Calculated properties

CoFeO₁₂Ta₄ (space group Cmmm, No. 65) by r2SCAN+U and PBEsol+U -> frequency of the highest polar LO mode 873 cm^-1
W3Se2S4 (space group P-6m2) by r2SCAN and r2SCAN+rVV10 -> frequency of the highest polar LO mode 433 cm^-1
LiErSe2 (space group R-3m) by r²SCAN -> frequency of the highest polar LO mode 319 cm^-1
BeF₄Tl₂ (space group Pnma, No. 62) by r²SCAN -> frequency of the highest polar LO mode 864 cm^-1
RuPS (space group P21/c) by r²SCAN -> frequency of the highest polar LO mode 458 cm^-1
CuF₆Nb (space group R-3, No. 148) by r²SCAN -> frequency of the highest polar LO mode 626 cm^-1
Ag₂BaHfSe₄ (space group I222, No. 23) by r2SCAN and r2SCAN+rVV10 -> frequency of the highest polar LO mode 251 cm^-1
BaCaCdSb₂ (space group Cmc2₁, No. 36) by r2SCAN and r2SCAN+rVV10 -> frequency of the highest polar LO mode 219 cm^-1
HfTi2Pd4Sb4 (space group I-42m) by r²SCAN -> frequency of the highest polar LO mode 243 cm^-1
Sb2Se3 (space group P21/c) by r2SCAN and r2SCAN+rVV10 -> frequency of the highest polar LO mode 233 cm^-1
As₇Ga₈P (space group F-43m, No. 216) by r²SCAN -> frequency of the highest polar LO mode 344 cm^-1
CuLiO₄V (space group Imma, No. 74) by r2SCAN and HSE06 -> frequency of the highest polar LO mode 963 cm^-1
BaS₂ (space group Immm, No. 71) by r2SCAN and r2SCAN+rVV10 -> frequency of the highest polar LO mode 233 cm^-1